First-principles data

monoclinic Cd2ZnTe3 (cadmium zinc telluride) (Cc), Cd on the Zn site (CdZn), at the allowed chemical potentials that minimize its formation energy; r²SCAN+rVV10 with HSE06 band edges; formation energy with Fermi level at valence band top (charge 0): 0.04 eV
burpalite (Na2CaZrSi2O7F2), S substituting for F (SF), 4e (0.37, 0.13, 0.99), under optimal growth conditions for forming this defect; r²SCAN with HSE06 band edges (remark: further charges may be stable); formation energy with Fermi level at valence band top (charge +3): -2.82 eV; formation energy with Fermi level at valence band top (charge +2): -1.22 eV; formation energy with Fermi level at valence band top (charge 0): 2.47 eV; formation energy with Fermi level at valence band top (charge -1): 5.48 eV
tetragonal Ca4GeP4 (P42/nmc), vacant Ge site (VGe), at the allowed chemical potentials that minimize its formation energy; r²SCAN with HSE06 band edges (remark: further charges may be stable); formation energy with Fermi level at valence band top (charge +4): 1.09 eV; formation energy with Fermi level at valence band top (charge +3): 0.63 eV; formation energy with Fermi level at valence band top (charge +2): 0.43 eV; formation energy with Fermi level at valence band top (charge 0): 1.77 eV; formation energy with Fermi level at valence band top (charge -1): 2.93 eV; formation energy with Fermi level at valence band top (charge -2): 3.74 eV
monazite-type bismuth(III) phosphate, C substituting for O (CO), 4e (0.35, 0.6, 0.04), under optimal growth conditions for forming this defect; r²SCAN with HSE06 band edges (remark: further charges may be stable); formation energy with Fermi level at valence band top (charge -2): 9.69 eV
orthorhombic Ta2Ni3S8 (tantalum nickel sulfide) (Pbam), P substituting for S (PS), Wyckoff position 4g (0.01, 0.85, 0), chemical potential limit giving the lowest defect formation energy; r²SCAN with HSE06 band edges; formation energy with Fermi level at valence band top (charge -1): 2.09 eV
rhombohedral CaMg3(CO3)4 (R32), Li substituting for Mg (LiMg), at the allowed chemical potentials that minimize its formation energy; r²SCAN with HSE06 band edges; formation energy with Fermi level at valence band top (charge 0): 0.97 eV; formation energy with Fermi level at valence band top (charge -1): 2.98 eV
monoclinic Ag2CdGeTeSe3 (Cm), vacant Ge site (VGe), at the allowed chemical potentials that minimize its formation energy; r²SCAN+rVV10 with HSE06 band edges (remark: further charges may be stable); formation energy with Fermi level at valence band top (charge +2): 1.53 eV; formation energy with Fermi level at valence band top (charge +1): 1.81 eV; formation energy with Fermi level at valence band top (charge 0): 2.37 eV; formation energy with Fermi level at valence band top (charge -2): 3.57 eV; formation energy with Fermi level at valence band top (charge -3): 4.71 eV
rhombohedral Sr2CuO2Br (R-3m), La substituting for Sr (LaSr), at the allowed chemical potentials that minimize its formation energy; r²SCAN with HSE06 band edges; formation energy with Fermi level at valence band top (charge +1): -1.02 eV
cubic barium fluoride, Sc substituting for Ba (ScBa), at the allowed chemical potentials that minimize its formation energy; r²SCAN with HSE06 band edges (remark: further charges may be stable); formation energy with Fermi level at valence band top (charge +1): -5.83 eV; formation energy with Fermi level at valence band top (charge 0): 1.90 eV; formation energy with Fermi level at valence band top (charge -1): 9.85 eV
orthorhombic-I zirconium oxide, interstitial Li atom (Li_i), at the allowed chemical potentials that minimize its formation energy; r²SCAN with HSE06 band edges (remark: further charges may be stable); formation energy with Fermi level at valence band top (charge +1): -2.85 eV; formation energy with Fermi level at valence band top (charge 0): 2.06 eV
hexagonal molybdenum sulfide selenide (P-6m2), N substituting for Se (NSe), at the allowed chemical potentials that minimize its formation energy; r²SCAN+rVV10 with HSE06 band edges (remark: further charges may be stable); formation energy with Fermi level at valence band top (charge 0): 1.18 eV
monoclinic Sr2Zr3O8 (strontium zirconium oxide) (C2/m), interstitial Sr (Sr_i), at the allowed chemical potentials that minimize its formation energy; r²SCAN with HSE06 band edges (remark: further charges may be stable); formation energy with Fermi level at valence band top (charge +2): -6.16 eV; formation energy with Fermi level at valence band top (charge +1): -1.65 eV
orthorhombic La2SnS5 (lanthanum tin sulfide) (Pbam), Sn on the S site (SnS), Wyckoff position 4g (0.19, 0.07, 0), chemical potential limit giving the lowest defect formation energy; r²SCAN with HSE06 band edges (remark: further charges may be stable); formation energy with Fermi level at valence band top (charge +4): 0.34 eV; formation energy with Fermi level at valence band top (charge +3): 0.49 eV; formation energy with Fermi level at valence band top (charge +2): 0.83 eV; formation energy with Fermi level at valence band top (charge +1): 1.40 eV; formation energy with Fermi level at valence band top (charge 0): 1.96 eV; formation energy with Fermi level at valence band top (charge -1): 3.18 eV
AgCdInSe3 (Cm), Cd on Ag's site, in the growth that favours it most; r²SCAN+rVV10 with HSE06 band edges; formation energy with Fermi level at valence band top (charge +1): -0.44 eV; formation energy with Fermi level at valence band top (charge 0): 0.29 eV
rhombohedral Na3Sn2ClF6 (R-3c), vacant Na site (VNa), Wyckoff 12c, x = 0, y = 0, z = 0.18, in the chemical potential limit that most favors the defect; r²SCAN with HSE06 band edges; formation energy with Fermi level at valence band top (charge +1): -0.22 eV; formation energy with Fermi level at valence band top (charge 0): 1.17 eV; formation energy with Fermi level at valence band top (charge -1): 2.83 eV
orthorhombic BaCl2·H2O (Pnma), N substituting for O (NO), at the allowed chemical potentials that minimize its formation energy; r²SCAN with HSE06 band edges; formation energy with Fermi level at valence band top (charge +1): 1.50 eV; formation energy with Fermi level at valence band top (charge 0): 3.54 eV; formation energy with Fermi level at valence band top (charge -1): 6.53 eV
triclinic Au(SeO3)Cl (P-1), F substituting for O (FO), chemical potentials from equilibrium with the compound's decomposition products, position 2i, (x, y, z) = (0.34, 0.65, 0.05); r²SCAN+rVV10 with HSE06 band edges (remark: further charges may be stable); formation energy with Fermi level at valence band top (charge +1): -0.63 eV
BiCuW2O8 (P-1), Bi on Cu's site, in the growth that favours it most; r²SCAN with HSE06 band edges (remark: further charges may be stable); formation energy with Fermi level at valence band top (charge +2): -0.42 eV; formation energy with Fermi level at valence band top (charge +1): 1.23 eV; formation energy with Fermi level at valence band top (charge 0): 3.54 eV
monoclinic Zn2GeSiN4 (P21), Al substituting for Zn (AlZn), Wyckoff position 2a at (0.41, 0.5, 0.88), chemical potentials set by the host's decomposition phases; r²SCAN with HSE06 band edges; formation energy with Fermi level at valence band top (charge +1): -1.97 eV; formation energy with Fermi level at valence band top (charge 0): 2.15 eV
BaCu2O2 (I41/amd), K on Ba's site, in the growth that favours it most; r²SCAN with HSE06 band edges; formation energy with Fermi level at valence band top (charge 0): 0.72 eV; formation energy with Fermi level at valence band top (charge -1): 0.79 eV
yavapaiite-type BaHf(PO4)2, interstitial O (O_i), at the allowed chemical potentials that minimize its formation energy; r²SCAN with HSE06 band edges (remark: further charges may be stable); formation energy with Fermi level at valence band top (charge 0): 2.92 eV; formation energy with Fermi level at valence band top (charge -1): 6.42 eV; formation energy with Fermi level at valence band top (charge -2): 9.86 eV
tetragonal yttrium oxyfluoride, Zr substituting for Y (ZrY), at the allowed chemical potentials that minimize its formation energy; r²SCAN with HSE06 band edges; formation energy with Fermi level at valence band top (charge +1): -3.67 eV; formation energy with Fermi level at valence band top (charge 0): 1.45 eV; formation energy with Fermi level at valence band top (charge -1): 7.19 eV
Cu2ZnSnS4 (I-42m), Mg on Cu's site, in the growth that favours it most; r²SCAN with HSE06 band edges; formation energy with Fermi level at valence band top (charge +1): -0.06 eV; formation energy with Fermi level at valence band top (charge 0): 1.08 eV
tetragonal Hg4BeSe5 (mercury beryllium selenide) (I-4), Se on the Hg site (SeHg), at the allowed chemical potentials that minimize its formation energy; r²SCAN+rVV10 with HSE06 band edges (remark: further charges may be stable); formation energy with Fermi level at valence band top (charge +2): 0.86 eV; formation energy with Fermi level at valence band top (charge +1): 1.01 eV; formation energy with Fermi level at valence band top (charge 0): 1.20 eV